As2 Bi1 K4 Sb1 Zn4 (I4mm, tetragonal); HSE06; calculated bandgap 0.19 eV
I41/amd Sn(100) on I-4 Zr3Te(101); r2SCAN+rVV10; work of separation W_sep 2.02 J/m2; shortest interatomic distance across the interface 2.85 Å; work function difference (Sn minus Zr3Te) 0.572 eV
As4 Ga2 In2 Te1 Zn1 (Cm, monoclinic); r2SCAN+rVV10; rigidity modulus 34 GPa; elastic modulus (E) 85 GPa
Ac1 Ag2 O4 (C2/c, monoclinic); r2SCAN; occupation n_4d per Ag atom 9.2; centroid of the occupied Ag 4d PDOS (E_VBM = 0) -4.35 eV; occupation n_6d per Ac atom 1.0; centroid of the occupied Ac 6d PDOS (E_VBM = 0) -3.45 eV; occupation n_5f per Ac atom 0.4; centroid of the occupied Ac 5f PDOS (E_VBM = 0) -2.98 eV
Co1 Fe3 Mn2 (Cmmm, orthorhombic); r2SCAN; DOS within ~0.2 eV of EF 0.764 states/eV per atom; spin polarization near the Fermi level -33.15 %; highest spin magnetic moment among all atomic sites 3.131 μB
Rb3ZnF6 (P-1); r2SCAN; lowest zone-center optical phonon frequency (negative if imaginary) 40.42 cm-1
C1 Hf1 Sb1 Ti1 (P63mc, hexagonal); PBEsol; ΔEf -0.79 eV/atom
Cl3 La2 N1 (011) (Ibam, orthorhombic), outermost layer La, subsurface Cl; r2SCAN; surface energy σ 0.54 J/m2
Br1 O1 Pa1 (R-3m, rhombohedral); r2SCAN+rVV10; valence-band hole effective mass within the ab plane 8.7 m₀
As1 Bi3 Sn2 Zn2 (C2, monoclinic); HSE06 (remark: doubtful: it includes the strain energy of another functional's geometry); ΔEf -0.03 eV/atom
As1 S1 Tb1 (Pnma, orthorhombic); r2SCAN; main component Vzz of the EFG tensor at As -30.2 ×10²¹ V/m²; ηQ(As) 0.21; absolute value of the nuclear quadrupole coupling constant of arsenic 227 MHz; As NQR frequency ν_NQR (highest line) 114 MHz; main component Vzz of the EFG tensor at S -2.58 ×10²¹ V/m²; ηQ(S) 0.18
Ba1 Bi2 Cu1 (Cmcm, orthorhombic); r2SCAN+rVV10; Ba 5d partial density of states at the Fermi level per eV per Ba atom 0.22; Cu 3d partial density of states at the Fermi level per eV per Cu atom 0.11; Bi 6s partial density of states at the Fermi level per eV per Bi atom 0.036; Bi 6p partial density of states at the Fermi level per eV per Bi atom 0.43
TaAu (P4/mmm); mBEEF; DOS within ~0.2 eV of EF 0.609 states/eV per atom; mean magnitude of the group velocity on the Fermi surface 6.712 10⁵ m/s
Al1 Cr4 V1 (F-43m, cubic); r2SCAN; wavelength at the reflectance minimum 620 nm; reflectance at the dip 65 %
Rb2SnCl6 (Fm-3m), (111) surface, ending in RbCl3 over Sn, from the bulk band edges; r2SCAN+rVV10; E_vac − E_CBM 4.21 eV
Ta4CuAgGa2 (Pm); r2SCAN; cell volume per atom 16.6 Å3/atom